Task: estimate the r2SCAN result for Na2HgO2 (I4/mmm).
Answer: max. phonon frequency 709 cm^-1, ωLO,max at Γ 709 cm^-1, average phonon frequency ⟨ω⟩ 245 cm^-1, first-moment Debye temperature 470 K, width of the widest forbidden frequency range between phonon bands 242 cm^-1 and phonon zero-point energy EZP 45.5 meV/atom

Q: What does r2SCAN+rVV10 give for Li4Al3Sb2Te2I3 (I-4m2)?
A: The magnetization M is 0.00 μB per atom.

Q: What does r2SCAN with HSE06 band edges give for a-Al2O3 with an Ir3Ti metal gate (remark: a learned potential made the glass; doubtful)?
A: The p-SBH is 3.713 eV.

Task: estimate the r2SCAN+rVV10 result for monoclinic BiSe3Si2Y6 (C2/m).
Answer: 450 nm reflectance 34 %, 550 nm reflectance 33 %, 633 nm reflectance 37 % and 650 nm reflectance 38 %